r2SCAN+rVV10 gives the (001) facet of CeYb3S6 (P2_1/m) (S-terminated, with Yb beneath) a mean surface energy γ of 0.94 J m-2 and an average tensile surface stress (τ_11 + τ_22)/2 of 0.1 N/m.

r2SCAN gives the (001) facet of Ca2Pd2Ga (C2/c) (terminated by a half layer of Ga, with Ca beneath) a mean surface energy γ of 1.07 J m-2 and an average tensile surface stress (τ_11 + τ_22)/2 of 1.1 N/m.

r2SCAN gives the (10-10) facet of FeCoAl (P3m1) (terminated by a half layer of FeAl, with CoAl beneath and, on the other side, terminated by a half layer of FeAl, with FeCo beneath) a mean surface energy γ of 2.50 J m-2 and an average tensile surface stress (τ_11 + τ_22)/2 of 2.1 N/m.

r2SCAN predicts that the (0001) facet of ZrOsGe (P-62m) (Zr3Ge-terminated, with Os3Ge2 beneath and, on the other side, Os3Ge2-terminated, with Zr3Ge beneath) has a mean surface energy γ of 2.44 J m-2 and an average tensile surface stress (τ_11 + τ_22)/2 of 1.2 N/m.

r2SCAN gives the (101) surface of CePd2As2 (I4/mmm) (ending in Ce over Pd and, on the other side, ending in Pd over As) a mean surface energy γ of 0.97 J m-2 and an average tensile surface stress (τ_11 + τ_22)/2 of 1.5 N/m.

r2SCAN predicts that the (0001) facet of YRh3B2 (P6/mmm) (terminated by a half layer of Rh, with YB2 beneath) has a mean surface energy γ of 2.20 J m-2 and an average tensile surface stress (τ_11 + τ_22)/2 of 0.7 N/m.

r2SCAN predicts that the (0001) facet of GdAgGe (P-62m) (Gd3Ge-terminated, with Ag3Ge2 beneath and, on the other side, Ag3Ge2-terminated, with Gd3Ge beneath) has a mean surface energy γ of 1.53 J m-2 and an average tensile surface stress (τ_11 + τ_22)/2 of 1.0 N/m.

r2SCAN gives the (10-11) facet of Ti2AlC MAX phase (P6_3/mmc) (C-terminated, with Al beneath and, on the other side, Al-terminated, with Ti beneath) a mean surface energy γ of 2.44 J m-2 and an average tensile surface stress (τ_11 + τ_22)/2 of 0.7 N/m.